Simulation summary

Task: estimate the HSE06 result for Mg6GeO8 (Fm-3m).
Answer: high-frequency dielectric constant 2.95, index of refraction (n) 1.72, refractive index anisotropy (Δn) 0.000, reflectance R (hν < Eg) 0.070 and high-frequency polarizability α∞ 13.9 Å³ per formula unit

Q: What does r2SCAN and HSE06 give for Ag(BF4)3 (R3c) (remark: has imaginary modes)?
A: The high-frequency dielectric constant is 2.89, the index of refraction (n) is 1.70, the refractive index anisotropy (Δn) is 0.028, the reflectance R (hν < Eg) is 0.067, the high-frequency polarizability α∞ is 19.6 Å³ per formula unit and the max. polar LO freq. is 1303 cm-1.

Task: estimate the r2SCAN+U and HSE06 result for CaAgFeF6 (P42nm).
Answer: high-frequency dielectric constant 2.35, vibrational part of the static dielectric constant 4.70, index of refraction (n) 1.53, refractive index anisotropy (Δn) 0.021, reflectance R (hν < Eg) 0.044 and high-frequency polarizability α∞ 9.83 Å³ per formula unit

Q: What does r2SCAN give for wittichenite (BiCu3S3)?
A: The high-frequency dielectric constant is 10.3, the vibrational part of the static dielectric constant is 3.69, the index of refraction (n) is 3.21, the refractive index anisotropy (Δn) is 0.221, the reflectance R (hν < Eg) is 0.275 and the high-frequency polarizability α∞ is 24.3 Å³ per formula unit.

Q: What does r2SCAN give for LaBi2O4F (P4/mmm) (remark: has imaginary modes)?
A: The high-frequency dielectric constant is 4.89, the index of refraction (n) is 2.21, the refractive index anisotropy (Δn) is 0.058, the reflectance R (hν < Eg) is 0.142, the high-frequency polarizability α∞ is 17.9 Å³ per formula unit and the max. polar LO freq. is 539 cm-1.

Task: estimate the r2SCAN+U and HSE06 result for double perovskite Ca2CrSbO6.
Answer: high-frequency dielectric constant 4.00, vibrational part of the static dielectric constant 10.1, index of refraction (n) 2.00, refractive index anisotropy (Δn) 0.008, reflectance R (hν < Eg) 0.111 and high-frequency polarizability α∞ 13.7 Å³ per formula unit

Q: What does r2SCAN and HSE06 give for K2Na2Gd4Nb2O13 (C2/c)?
A: The high-frequency dielectric constant is 3.38, the vibrational part of the static dielectric constant is 9.25, the index of refraction (n) is 1.84, the refractive index anisotropy (Δn) is 0.036, the reflectance R (hν < Eg) is 0.087 and the high-frequency polarizability α∞ is 35.7 Å³ per formula unit.

Task: estimate the r2SCAN result for Al3O3N (R-3m).
Answer: high-frequency dielectric constant 3.38, vibrational part of the static dielectric constant 6.60, index of refraction (n) 1.84, refractive index anisotropy (Δn) 0.016, reflectance R (hν < Eg) 0.087 and high-frequency polarizability α∞ 6.71 Å³ per formula unit

Task: estimate the HSE06 result for Ba2Fe2Ti4O13 (C2/m).
Answer: high-frequency dielectric constant 4.69, index of refraction (n) 2.16, refractive index anisotropy (Δn) 0.138, reflectance R (hν < Eg) 0.135 and high-frequency polarizability α∞ 35.4 Å³ per formula unit

Q: What does HSE06 give for MgMo2O5 (Cmcm)?
A: The high-frequency dielectric constant is 4.76, the index of refraction (n) is 2.18, the refractive index anisotropy (Δn) is 0.270, the reflectance R (hν < Eg) is 0.138 and the high-frequency polarizability α∞ is 13.4 Å³ per formula unit.

Q: What does HSE06 give for Zn2SnSiP4 (I-4)?
A: The high-frequency dielectric constant is 9.28, the index of refraction (n) is 3.05, the refractive index anisotropy (Δn) is 0.014, the reflectance R (hν < Eg) is 0.256 and the high-frequency polarizability α∞ is 29.0 Å³ per formula unit.

Task: estimate the r2SCAN result for KZn4Sb3O12 (R3).
Answer: high-frequency dielectric constant 3.74, min. optical phonon freq. (Γ point) 76 cm-1 and highest optical phonon frequency for q → 0 including the nonanalytic term 722 cm-1

Q: What does r2SCAN give for LaHo3S6 (P21/m)?
A: The high-frequency dielectric constant is 6.29, the vibrational part of the static dielectric constant is 9.61, the index of refraction (n) is 2.51, the refractive index anisotropy (Δn) is 0.042, the reflectance R (hν < Eg) is 0.185 and the high-frequency polarizability α∞ is 36.1 Å³ per formula unit.

Task: estimate the r2SCAN+U and HSE06 result for VSF3 (P21/c).
Answer: high-frequency dielectric constant 3.31, vibrational part of the static dielectric constant 3.46, index of refraction (n) 1.82, refractive index anisotropy (Δn) 0.220, reflectance R (hν < Eg) 0.084 and high-frequency polarizability α∞ 7.67 Å³ per formula unit

Task: estimate the HSE06 result for wurtz-stannite Cu2MgSiS4.
Answer: high-frequency dielectric constant 5.46, index of refraction (n) 2.34, refractive index anisotropy (Δn) 0.066, reflectance R (hν < Eg) 0.161 and high-frequency polarizability α∞ 21.3 Å³ per formula unit

Task: estimate the r2SCAN+U and HSE06 result for Cs2UCl6 (P-3m1).
Answer: high-frequency dielectric constant 2.77, vibrational part of the static dielectric constant 4.15, index of refraction (n) 1.66, refractive index anisotropy (Δn) 0.028, reflectance R (hν < Eg) 0.062 and high-frequency polarizability α∞ 26.6 Å³ per formula unit

Task: estimate the HSE06 result for MgCd2Te3 (Cc).
Answer: high-frequency dielectric constant 6.22, index of refraction (n) 2.49, refractive index anisotropy (Δn) 0.004, reflectance R (hν < Eg) 0.183 and high-frequency polarizability α∞ 31.1 Å³ per formula unit

Q: What does r2SCAN give for calcite-type GaBO3?
A: The high-frequency dielectric constant is 3.46, the vibrational part of the static dielectric constant is 6.45, the index of refraction (n) is 1.86, the refractive index anisotropy (Δn) is 0.092, the reflectance R (hν < Eg) is 0.090 and the high-frequency polarizability α∞ is 4.60 Å³ per formula unit.

Q: What does r2SCAN give for Ag3PO4 (C2/c)?
A: The high-frequency dielectric constant is 4.32, the vibrational part of the static dielectric constant is 5.03, the index of refraction (n) is 2.08, the refractive index anisotropy (Δn) is 0.028, the reflectance R (hν < Eg) is 0.123 and the high-frequency polarizability α∞ is 13.9 Å³ per formula unit.
In experiments on Ag3PO4 (cubic H2_1, P-43n), the refractive index is 1.975 (at 589 nm).

Q: What does r2SCAN give for Na2MoO2F4 (P21/c)?
A: The high-frequency dielectric constant is 2.24, the vibrational part of the static dielectric constant is 3.10, the index of refraction (n) is 1.50, the refractive index anisotropy (Δn) is 0.065, the reflectance R (hν < Eg) is 0.040 and the high-frequency polarizability α∞ is 8.89 Å³ per formula unit.

Task: estimate the HSE06 result for Na2PbP2O7 (P-1).
Answer: high-frequency dielectric constant 2.83, index of refraction (n) 1.68, refractive index anisotropy (Δn) 0.063, reflectance R (hν < Eg) 0.065 and high-frequency polarizability α∞ 14.3 Å³ per formula unit

Task: estimate the HSE06 result for CrTaO4 (I41md).
Answer: high-frequency dielectric constant 4.94, index of refraction (n) 2.22, refractive index anisotropy (Δn) 0.112, reflectance R (hν < Eg) 0.144 and high-frequency polarizability α∞ 8.86 Å³ per formula unit

Task: estimate the r2SCANh result for ordered Sn0.75Ge0.25S (R3).
Answer: high-frequency dielectric constant 8.23, min. optical phonon freq. (Γ point) 59 cm-1 and highest optical phonon frequency for q → 0 including the nonanalytic term 314 cm-1

Q: What does HSE06 give for PbS2 (Pa-3)?
A: The high-frequency dielectric constant is 7.92, the index of refraction (n) is 2.81, the refractive index anisotropy (Δn) is 0.000, the reflectance R (hν < Eg) is 0.226 and the high-frequency polarizability α∞ is 13.6 Å³ per formula unit.